Computed values

Calculations on LuLaSe3 (Cmcm, No. 63) with r²SCAN+rVV10 yield a volume of the unit cell of 530.6 Å³ and a number of formula units Z of 4.
Calculations on InFeSm4 (F-43m, No. 216) with GGA-PBE yield a conventional cell volume of 2585 Å³ and a number of formula units Z of 16.